According to r²SCAN with HSE06 band edges, H_i in orthorhombic Mg3MoN4 (space group Pmn2_1, No. 31) (in the growth that favours it most) has a formation energy with the Fermi level at midgap of 1.29 eV.

At the DFT-r2SCAN level, tetragonal KBaNpO4 (space group I4mm, No. 107) shows an energy above the hull (EAH) of 0.0 meV atom⁻¹, a crystal binding energy relative to isolated atoms of 5.67 eV atom⁻¹, a crystallographic density Dx of 6.22 g/cm³ and a formation energy with SOC of -3.030 eV atom⁻¹.

According to DD-RSH-CAM, W_i in bixbyite dysprosium(III) oxide (remark: further charges may be stable; 4f levels left out) has a (6+/5+) CTL above the VBM of 1.82 eV, a (6+/5+) CTL below the CBM of 5.09 eV, a (5+/4+) CTL above the VBM of 2.60 eV, a (5+/4+) CTL below the CBM of 4.31 eV, a (4+/3+) CTL above the VBM of 2.91 eV and a (4+/3+) CTL below the CBM of 4.00 eV.

According to DFT-r2SCAN, TiCrFeGa (space group F-43m) has a ratio of bulk modulus to shear modulus of 1.44, a longitudinal speed of sound of 6.24 km s⁻¹, a shear-wave speed cs of 3.75 km s⁻¹, a Debye velocity of 4.14 km s⁻¹, a Debye temperature TD of 522 K and a minimal lattice thermal conductivity (k_min) of 1.4 W m-1 K-1.

According to DFT-PBEsol, tetragonal Be2GeSiAs4 (space group I-4, No. 82) has an electron effective mass m* of 0.30 m0.

At the rVV10+U level, WMo2Cr (space group F-43m) (remark: doubtful: the moment doesn't fit the electron count, so bands are partly filled on this k-mesh) shows a largest local magnetic moment (spin contribution) of 1.938 μ_B.

According to r²SCAN+rVV10 with HSE06 band edges, a bilayer with PtTeSe on top of MoxW1−xTe2 (x = 0.25) has an Ec(top layer) - Ec(bottom layer) of -0.659 eV.

At the DFT-r2SCAN level, orthorhombic ScNbPd2Sn2 (space group Pmn2_1, No. 31) shows a distance between the nearest niobium and palladium atoms of 2.61 Å, a distance between the nearest palladium and tin atoms of 2.67 Å and a distance between the nearest scandium and palladium atoms of 2.73 Å.

According to r²SCAN+rVV10 with dielectric-dependent hybrid r²SCAN band edges, the ZnSnP2 (110) (I-42d)/AlGaAs2 (100) (P-4m2) [zincblende (110)] heterojunction (remark: not checked against measurements) has an Ev(film) - Ev(substrate) of -0.02 eV and an Ec(film) - Ec(substrate) of -0.10 eV.

At the DFT-HSE06 level, a random alloy of Pb0.743Ge0.257Te (space group Fm-3m) (remark: The cell didn't keep the structure that is given, since the atoms of one kind of site moved 0.10 Å together, so its values are those of a distorted form) shows a band gap from the valence band maximum to the conduction band edge near k = (0.47, 0.47, 0.33) of 1.39 eV.

According to DFT-r2SCAN, the (100) orthorhombic Y12Co5Bi surface (space group Immm, No. 71) has an E_vac − EF of 2.97 eV.

At the DFT-r2SCAN level, tetragonal Ag2CuPS4 (space group I-4, No. 82) shows a ratio of bulk modulus to shear modulus of 4.87, a longitudinal speed of sound of 4.32 km s⁻¹, a shear-wave speed cs of 1.73 km s⁻¹, a Debye velocity of 1.96 km s⁻¹, a Debye temperature TD of 216 K and a minimal lattice thermal conductivity (k_min) of 0.59 W m-1 K-1.

According to r²SCAN+rVV10 with HSE06 band edges, H_i in zincblende magnesium selenide (space group F-43m, No. 216) (in the growth that favours it most) has a defect formation energy at the valence band maximum (q = +1) of 0.29 eV, a defect formation energy at the valence band maximum (q = 0) of 2.71 eV and a defect formation energy at the valence band maximum (q = -1) of 4.28 eV.

According to r²SCAN+rVV10, monoclinic C11H10N2O2 (space group P2_1, No. 4) has an average Bader volume of C of 9.7 Å^3, an average Bader volume of H of 5.8 Å^3, an average Bader volume of O of 17.7 Å^3 and an average Bader volume of N of 12.6 Å^3.

At the DFT-r2SCAN level, cubic Y2Pd2O7 (space group Fd-3m, No. 227) shows a cell volume per atom of 11.8 Å³/atom.

At the r²SCAN + spin-orbit coupling level, rhombohedral Sr2Ca(BO3)2 (space group R-3m, No. 166) shows an electronic band gap at the r2SCAN+SOC level of 4.18 eV.

According to r²SCAN+U, triclinic Rb8Mo3O12(AsO4) (space group P-1, No. 2) has a bulk modulus B0 of 25 GPa.

According to DFT-HSE06, NaAg4Br5 (space group I4/mmm) (+1.6% biaxial strain in the (001) plane, other dimensions held) has a lowest zone-center optical phonon frequency (negative if imaginary) of 21.03 cm⁻¹.

According to r²SCAN with HSE06 band edges, Va_C in antifluorite diberyllium carbide (remark: further charges may be stable) has a ZPL (h⁺ capture at q = +1) of 1.57 eV, a relaxation energy for hole capture in charge state +1 of 0.43 eV, a mean phonon energy of the q → q + 1 hole-capture transition with q = +1 of 90 meV, a S (Huang–Rhys, lower bound) for h⁺ capture at q = +1 of 4.8, a classical energy barrier for hole capture by multiphonon emission at charge +1 of 0.75 eV and a luminescence band maximum for radiative capture of a hole by the defect with charge +1 of 1.14 eV.

According to r²SCAN+rVV10, orthorhombic KCaCl3 (potassium calcium trichloride) (space group Cmcm, No. 63) has an electron effective mass m* of 0.89 m0.

According to OFR2, Heusler Rh2CuSn has a formation energy from the elements of -0.33 eV atom⁻¹.

According to r²SCAN+rVV10, triclinic C21H14BrNO (space group P-1, No. 2) has a conduction-band effective mass along the [110] axis of 2.2 m0, an electron effective mass along a direction 9° from [101] of 17 m0 and an electron effective mass along a direction 8° from [1−1−1] of 32 m0.

At the DFT-r2SCAN level, Ta6CoAs2 (space group P-62m) shows a resistivity–mean free path product along the worst axis of 16.8 ×10⁻¹⁶ Ω m².

At the DFT-r2SCAN level, orthorhombic Mg2InSn3 (space group Cmmm, No. 65) shows a crystallographic density Dx of 5.84 g/cm³, a formation energy with respect to competing phases of 128 meV atom⁻¹, a crystal binding energy relative to isolated atoms of 2.60 eV atom⁻¹ and an electronic density of states at the Fermi level N(EF) of 0.41 per eV per atom.

At the r²SCAN+rVV10 level, orthorhombic C4H8N2O2 (space group Pbca, No. 61) shows an energy above the hull (EAH) of 139 meV atom⁻¹, a crystal binding energy relative to isolated atoms of 4.46 eV atom⁻¹ and a crystallographic density Dx of 1.48 g/cm³.

According to r²SCAN+rVV10, triclinic C22H34N2Ni2O20 (space group P-1, No. 2) has a nitrogen 2p occupation number per atom of 3.4, a centre of gravity of the occupied N 2p states with respect to the top of the valence band of -7.47 eV, a hydrogen 1s occupation number per atom of 0.5, a centre of gravity of the occupied H 1s states with respect to the top of the valence band of -6.77 eV, a nickel 3d occupation number per atom of 8.3 and a centre of gravity of the occupied Ni 3d states with respect to the top of the valence band of -1.11 eV.

At the DFT-r2SCAN level, HoTc2 (space group P63/mmc) shows a resistivity–mean free path product along the worst axis of 12.8 ×10⁻¹⁶ Ω m².

According to a switching path (energies and Berry phases in r²SCAN+rVV10), orthorhombic Mg4CdSe5 (space group Cmc2_1, No. 36) has an intrinsic ferroelectric switching field Esw of 22.5 MV/cm.

At the DFT-r2SCAN level, tetragonal LiBaIn (space group I4/mmm, No. 139) shows an optical reflectivity R at 450 nm of 46 %, an optical reflectivity R at 550 nm of 57 %, an optical reflectivity R at 633 nm of 61 % and an optical reflectivity R at 650 nm of 59 %.

According to DFT-HSE06, orthorhombic CsGdHgSe3 (space group Cmcm, No. 63) has a theoretical lowest direct bandgap of 2.35 eV and a theoretical band gap with SOC of 2.25 eV. Experiment gives it a band gap of 2.54 eV (orthorhombic, single crystal, (010) face).

At the DFT-r2SCAN level, monoclinic Mg2Pd3Ga2 (space group C2/m, No. 12) shows a 44 component of the elastic stiffness tensor in Voigt notation of 6.4 GPa, a 55 component of the elastic stiffness tensor in Voigt notation of 9.3 GPa, a 66 component of the elastic stiffness tensor in Voigt notation of 48.1 GPa, a 15 component of the elastic stiffness tensor in Voigt notation of -4.4 GPa, a 25 component of the elastic stiffness tensor in Voigt notation of 3.2 GPa and a 35 component of the elastic stiffness tensor in Voigt notation of 1.1 GPa.

According to SCAN, tetragonal BNbO4 (space group I-4, No. 82) (remark: doubtful) has a hole effective mass (harmonic mean over directions) of 2.370 m0.